First-principles data

Formula; Symmetry; System; Method; Remark; Result
C4H12F6N10Si; P-1; -; r2SCAN+rVV10; -; "per-atom electron population of the occupied Si(3p) states 0.6; Si 3p-band center vs. VBM (occupied states) -7.09 eV; per-atom electron population of the occupied C(2p) states 1.9; C 2p-band center vs. VBM (occupied states) -7.15 eV; per-atom electron population of the occupied N(2p) states 3.7; N 2p-band center vs. VBM (occupied states) -5.82 eV"
orthorhombic Zr₃AuAl₃; Cmcm; -; r²SCAN; -; B0 121 GPa
orthorhombic RbNbTeO₆; Imma; -; HSE; -; calculated bandgap 4.1 eV
CoRh4Ti5; P4/mmm; -; PET-OMat-S (machine-learned potential); -; formation energy -0.7 eV atom⁻¹
rhombohedral InGeTe₂ (0001); R-3m; outermost layer half a plane of Ge, subsurface Te; r2SCAN+rVV10; -; WF 4.5 eV
hexagonal CrSi₂; -; electron self-trapping; r²SCAN; no self-trapped carrier was found; trapping energy E_trap 0.00 eV
trigonal YCuZnP₂; P3m1; 300 K; r²SCAN; -; "median phonon mean free path for heat conduction 43 nm; median group speed of heat-conducting phonon modes 2.7 km/s; κ-weighted median phonon relaxation time 14 ps"
tetragonal Nb₂FeNi₉; P4/mmm; -; r²SCAN; -; formation energy -0.2 eV atom⁻¹
a-Te-Ge (25 at.% Ge, balance Te); -; -; r²SCAN; a learned potential made the glass; static relative permittivity 34.051
WCo; Pmma; -; PET-MAD-S 1.6 (machine-learned potential); -; average volume per atom 13 Å³/atom
orthorhombic BiInO₃; Pna2₁; biaxially strained by +0.5% in the (010) plane; GGA-PBEsol; without LO-TO splitting; highest phonon wavenumber at q = 0 (without LO–TO splitting) 566 1/cm
monoclinic Cs₂K₃NpO₆; C2/m; -; r²SCAN; -; "electron density-of-states effective mass 39 m_e; conduction band effective density of states Nc at 300 K 6.1e+21 per cm³; energy separation between the two lowest conduction bands 0.90 eV; mh 6.3 m_e; DOS effective mass m*_DOS (holes) 11 m_e; NV (300 K) 9.4e+20 per cm³"
orthorhombic Hf₂Ir₅Ge; Pbam; -; r²SCAN; -; "lightness in the CIE L*a*b* color space 77; CIELAB a* (+ red, − green) 0.00; CIELAB b* (+ yellow, − blue) -1; colour coordinate C* (CIELAB) 1"
monoclinic Ca₃Ga₂Si₄; C2/m; -; r²SCAN; -; "unscreened plasma energy of the conduction electrons 4.32 eV; smallest eigenvalue of the unscreened plasma frequency tensor 2.75 eV; lowest bulk plasmon energy 13.99 eV; solar absorptivity of the opaque material 49 %; visible light transmittance of a 10 nm film 52 %; bandwidth of hyperbolic dispersion 0.00 eV"
tetragonal AgCuAl₂Te₄; I-42m; -; r2SCAN and r2SCAN+rVV10; -; static dielectric constant 10
trigonal Zr₃CrAl₂C₂; P3m1; -; GGA-PBEsol; -; net magnetization 0.1 μB/atom
orthorhombic Ra₄CaCu₂O₆(CO₃); Amm2; -; r²SCAN; -; "b-axis hole mass mh,b 3.0 m_e; hole effective mass along the c axis 3.0 m_e; hole effective mass along a 11 m_e"
PbSnO3; R-3; +3% uniaxial strain along [1-100]; SevenNet-l3i5 (machine-learned potential); -; "strain energy per atom 4.582 meV per atom; uniaxial normal stress (compression negative) 2.838 GPa"
Pb2MnSnBr8; P2/m; -; r2SCAN+U+rVV10; -; calculated bandgap 2.6 eV
rhombohedral Pb₃Si₄; R-3m; -; GGA-PBEsol; -; formation energy 0.4 eV atom⁻¹
tetragonal VWMo; I4mm; -; PBEsol + spin-orbit coupling; -; "plasma energy ħω_p 6.8 eV; rms Fermi velocity 0.79 ×10⁶ m/s; ħω_ln 23 meV; α²F(ω)/ω-weighted RMS phonon energy 27 meV; electron-phonon coupling constant λ times mean square phonon energy 130 meV²; energy below which phonons contribute 50% of the EPC constant λ 27 meV"
amorphous Si68Ca25Zr7 oxynitride with 5% N; -; -; r2SCAN+rVV10; a learned potential made the glass; "clamped-ion relative permittivity 2.64; static relative permittivity 7.64"
rhombohedral BaB₂HfO₆; R-3; -; r²SCAN; -; formation energy -3.3 eV atom⁻¹
Li2MgHgF6; R3; -; GGA-PBEsol; -; "lowest ω_opt(Γ) (< 0 if imaginary) 96.66 1/cm; average electronic part of the relative permittivity 2.556; n∞ (orientational average) 1.599; optical birefringence (extraordinary minus ordinary) -0.015"